Calculated properties

C<sub>8</sub>H<sub>24</sub>F<sub>6</sub>N<sub>7</sub>NiP in No. 2 by r2SCAN+rVV10 => electron effective mass m* 17.00 m_e
Rb<sub>4</sub>GaBr<sub>5</sub> in No. 79 by PET-OMat-S (machine-learned potential) => frequency of the lowest Γ-point optical mode (negative values denote imaginary frequencies) 25.52 1/cm
AlCoSe3 in Cmc21 by r2SCAN meta-GGA => density of states within about 0.2 eV of the Fermi energy 0.190 states/eV per atom
CdS in P63mc, interstitial S by HSE06 hybrid DFT => (2+/+) double donor level above the valence band 0.38 eV, (2+/+) double donor level below the conduction band 1.81 eV, (+/0) donor level above the valence band 0.53 eV, (+/0) donor level below the conduction band 1.66 eV
Pbcn Rh2O3(010) on C2/m Ca3V2O8(100) by r2SCAN+rVV10 => work of separation per unit area 2.15 J/m², closest atomic contact across the interface 2.05 Å, dipole-induced potential shift at the interface 0.78 eV
rhombohedral Pd<sub>20</sub>Te<sub>7</sub>(10-11) on top of orthorhombic tantalum(V) nitride (001) by r2SCAN+rVV10 (remark: this method failed a lab check: work of separation) => work of separation per unit area 1.77 J/m²
Gd<sub>2</sub>O<sub>2</sub>(SeO<sub>4</sub>) in No. 121 by HSE06 hybrid DFT => theoretical smallest direct gap 5.76 eV
Ta<sub>7</sub>Nb<sub>2</sub>Pd in No. 2 by r2SCAN meta-GGA => elastic modulus c<sub>45</sub> 8.6 GPa, elastic modulus c<sub>46</sub> -0.4 GPa, elastic modulus c<sub>56</sub> -1.6 GPa
HfS<sub>2</sub> in No. 29 by AM05 => formation energy per atom -1.4 eV/atom
(010)-oriented SrTa<sub>2</sub>O<sub>6</sub> surface in No. 12, top layer SrTa<sub>2</sub>O<sub>6</sub>, then SrTa<sub>2</sub>O<sub>6</sub>, from the bulk band edges by r2SCAN meta-GGA => CBM depth below vacuum 2.3 eV
Y<sub>3</sub>Sc<sub>2</sub>Ga<sub>3</sub>O<sub>12</sub> garnet by r2SCAN meta-GGA (remark: without LO-TO splitting) => highest optical phonon frequency at Γ 738 1/cm
LiTa<sub>3</sub>Os<sub>4</sub> in No. 123 by r2SCAN meta-GGA => net magnetization 0.0 μB per atom
CrP<sub>4</sub>, (001) film, approximately 11 Å thick, with Sb on the outermost P sites by DFT (PBEsol) => mean NN distance 2.268 Å, distance between the outermost atomic planes 10.20 Å, distance from a substituted site to the nearest host atom in the film 2.554 Å
Ba<sub>2</sub>Cr<sub>2</sub>Ti<sub>4</sub>O<sub>13</sub> in No. 12 by r2SCAN+U and HSE06 => ε<sub>inf</sub> 4.52, ionic dielectric constant ε<sub>ion</sub> 17.5, refractive index 2.13, birefringence 0.168, sub-gap reflectivity R 0.130, high-frequency polarizability α<sub>∞</sub> 34.1 Å³ per formula unit
(10-10)-oriented Hf<sub>2</sub>ZrMo<sub>3</sub>N<sub>6</sub> surface in No. 189, 4.4 Å slab by HSE06 hybrid DFT => theoretical band gap 0.0 eV
Li<sub>2</sub>AgIn<sub>8</sub> in No. 123 by r2SCAN meta-GGA => intensity reflection coefficient at 450 nm 82 %, intensity reflection coefficient at 550 nm 84 %, intensity reflection coefficient at 633 nm 84 %, intensity reflection coefficient at 650 nm 84 %